{"formula": "Ac1 Cs3 Np2 O9", "sg": "No. 164", "xc": "r²SCAN", "conduction-band effective mass parallel to the ab plane [m₀]": 5.0, "electron m* (∥ c) [m₀]": 49}
{"formula": "As1 Pt2", "sg": "No. 194", "xc": "r²SCAN", "unscreened Drude ħω_p [eV]": 5.05, "smallest eigenvalue of the unscreened plasma frequency tensor [eV]": 4.88, "lowest plasmon energy [eV]": 15.53, "−Re(ε)/Im(ε) at a wavelength of 633 nm": 0.27, "solar absorptance of an opaque sample [%]": 37, "luminous transmittance of a 10 nm thick film [%]": 22}
{"formula": "C14H12O8Zn2", "sg": "No. 88", "xc": "r2SCAN+rVV10", "O 2p orbital occupancy per atom": 4.8, "centre of gravity of the occupied O 2p states with respect to the top of the valence band [eV]": -3.36}
{"formula": "Ag1 Cd1 Cu1 Se4 Sn1", "sg": "No. 82", "xc": "HSE06", "calculated E_g [eV]": 0.6}
{"formula": "MoSi2-type Au2Al", "case": "biaxially strained by +2% in the (110) plane", "xc": "GGA-PBEsol", "average volume per atom [Å³ per atom]": 16}
{"formula": "Cu2C3N3H3I2", "sg": "No. 36", "case": "electrons", "xc": "HSE06 with spin–orbit coupling", "maximum PF/τ at 300 K [×10¹⁰ W/(m K² s)]": 6.7, "maximum PF/τ at 600 K [×10¹⁰ W/(m K² s)]": 11, "maximum PF/τ at 900 K [×10¹⁰ W/(m K² s)]": 11}
{"formula": "AgCdGaTe3", "sg": "Cm", "xc": "r2SCAN+rVV10", "formation energy from the elements [eV atom⁻¹]": -0.4}
{"formula": "Au2 Hg1 In1", "sg": "No. 59", "xc": "HSE06", "calculated E_g [eV]": 0.0}
{"formula": "Ba2SrIn4O9", "sg": "R32", "xc": "PBEsol+D3", "electron effective mass m* [m₀]": 0.26}
{"formula": "SrNb4O6", "sg": "P4/mmm", "xc": "r²SCAN", "unscreened Drude ħω_p [eV]": 3.38, "smallest eigenvalue of the unscreened plasma frequency tensor [eV]": 3.11, "lowest plasmon energy [eV]": 13.35, "solar absorptance of an opaque sample [%]": 59, "luminous transmittance of a 10 nm thick film [%]": 36, "hyperbolic spectral bandwidth Δ(ħω) [eV]": 0.00}
{"formula": "RhPd2In4", "sg": "I4/mmm", "case": "neutral Rh-on-Pd antisite, 28-atom cell, from the pure elements", "xc": "GGA-PBEsol", "formation enthalpy [eV]": 0.1}
{"formula": "Au1 Gd1 Zn2", "sg": "No. 63", "xc": "r²SCAN", "m(Gd) [Bohr magnetons]": 7.17}
{"formula": "Al3 Ge2 Mg3 Zn1", "sg": "No. 157", "case": "neutral vacancy on the aluminum sublattice (V_Al), supercell size: 27 atoms", "xc": "r²SCAN", "electronic density of states near the Fermi level (within about 0.4 eV) [states/eV per atom]": 0.248}
{"formula": "Mn3 Pt1 Rh2", "sg": "No. 164", "xc": "r²SCAN", "DOS at the Fermi level (SOC included) [per eV per atom]": 0.29, "cohesive energy including spin-orbit coupling [eV atom⁻¹]": 4.75}
{"formula": "Lu4AsS3", "sg": "I4/mmm", "xc": "r²SCAN", "Lu 5d orbital occupancy per atom": 2.3, "Lu 4f orbital occupancy per atom": 14, "centroid of the occupied Lu 4f PDOS (E_F = 0) [eV]": -6.20, "As 4s orbital occupancy per atom": 1.4, "centroid of the occupied As 4s PDOS (E_F = 0) [eV]": -12.28, "As 4p orbital occupancy per atom": 3.9}
{"formula": "Bi2 Hf6 Ni1", "sg": "No. 189", "xc": "r²SCAN", "G [GPa]": 66, "tensile modulus [GPa]": 168}
{"formula": "La3GeS2", "sg": "P-3m1", "xc": "r2SCAN+rVV10", "unscreened Drude ħω_p [eV]": 3.21, "lowest plasmon energy [eV]": 11.98, "solar absorptance of an opaque sample [%]": 63, "luminous transmittance of a 10 nm thick film [%]": 53, "hyperbolic spectral bandwidth Δ(ħω) [eV]": 0.00, "mean imaginary part of the interband dielectric function from 800 to 2500 nm": 10}
{"formula": "sodium sulphate-II", "xc": "r2SCAN shifted to the HSE06 gap", "photon energy at which the direct absorption coefficient reaches 1 μm⁻¹ [eV]": 8.48, "calculated absorption onset relative to the band gap [eV]": 1.29, "photon energy at which the direct absorption coefficient reaches 10 μm⁻¹ [eV]": 9.27, "optical absorption coefficient for vertical transitions at a wavelength of 589 nm [per μm]": 0.00, "maximum theoretical PV efficiency for a 0.5-micrometer-thick absorber (direct absorption only) [%]": 0.0}
{"formula": "Mo1 Ni2 O6", "sg": "No. 60", "xc": "r2SCAN+U", "energy to create one oxygen vacancy on a crystal facet [eV]": 0.42}
{"formula": "Nb4 Ni1 Zr4", "sg": "No. 63", "case": "spin-orbit: if heavy", "xc": "anisotropic Eliashberg theory in r2SCAN", "superconducting transition temperature from anisotropic Eliashberg theory in r2SCAN, including any correction for spin-orbit coupling [K]": 9.8}
{"formula": "Ca1 O3 V1", "sg": "No. 12", "case": "(110) slab, outermost layer half a plane of O, subsurface V and, on the other side, outermost layer half a plane of O, subsurface Ca", "xc": "r²SCAN", "average surface energy [J m⁻²]": 1.37, "average tensile surface stress (τ_11 + τ_22)/2 [N/m]": -1.9}
{"formula": "PdCu2Au", "sg": "I4/mmm", "xc": "r²SCAN", "plasma frequency ω_p [eV]": 7.01, "Fermi velocity v_F (rms) [×10⁵ m/s]": 10.2, "product of electrical resistivity ρ and carrier mean free path λ [×10⁻¹⁶ Ω m²]": 10.4, "minimum plasma frequency [eV]": 6.63, "largest intraband plasma frequency [eV]": 7.70, "product of resistivity and electron mean free path along the most favourable axis [×10⁻¹⁶ Ω m²]": 8.66}
{"formula": "MnInTiSe3", "sg": "P21/m", "xc": "r²SCAN", "average Bader volume of Mn [Å³]": 12.9, "average Bader volume of In [Å³]": 27.1, "average Bader volume of Ti [Å³]": 11.0, "average Bader volume of Se [Å³]": 29.8}
{"formula": "Co3 Ga4 Sc2", "sg": "No. 69", "xc": "r²SCAN", "density of states at the Fermi energy [per eV per atom]": 0.40}
{"formula": "Nb2PTe2", "sg": "R-3m", "xc": "r2SCAN+rVV10", "volume-normalized absorption cross section of a small nanosphere in water (400–700 nm) [μm²/μm³]": 11, "volume-normalized absorption cross section of a small nanosphere in water (700–1350 nm) [μm²/μm³]": 5.5}
{"formula": "C1 Cu1 Nb2", "sg": "No. 166", "case": "fixed Nb2AuC cell", "xc": "SevenNet-0 (machine-learned potential)", "remark": "without LO-TO splitting", "top zone-centre optical mode [cm-1]": 502}
{"formula": "ordered SrIn0.25Ga0.75", "sg": "No. 25", "xc": "r²SCAN", "Ga 4p orbital occupancy per atom": 2.8, "centroid of the occupied Ga 4p PDOS (E_F = 0) [eV]": -1.40}
{"formula": "La2 P1 Pt7 Rh1", "sg": "No. 38", "xc": "r²SCAN", "resistivity–mean free path product along the worst axis [×10⁻¹⁶ Ω m²]": 31.5}
{"formula": "wurtzite beryllium selenide", "case": "substitutional copper impurity at the beryllium site (Cu_Be)", "xc": "HSE06", "remark": "further charges may be stable", "(-/0) thermodynamic transition level above the valence band edge [eV]": 0.80, "(-/0) thermodynamic transition level below the conduction band edge [eV]": 3.32}
{"formula": "Ca3 Cu1 Sn3", "sg": "No. 12", "xc": "r²SCAN", "DOS at the Fermi level (SOC included) [per eV per atom]": 0.25}
{"formula": "Al1 Hf8", "sg": "No. 139", "xc": "r²SCAN", "interband contribution to ε_2 at 0.5 eV": 94, "interband contribution to ε_2 at 0.75 eV": 78, "interband contribution to ε_2 at 1 eV": 54, "interband contribution to ε_2 at 1.25 eV": 39, "interband contribution to ε_2 at 1.5 eV": 27, "interband contribution to ε_2 at 2 eV": 17}
{"formula": "low-temperature argyrodite Li6AsS5I", "xc": "r²SCAN", "m_n* at 5° to the bc-plane normal [m₀]": 0.36, "electron effective mass perpendicular to that direction [m₀]": 0.35}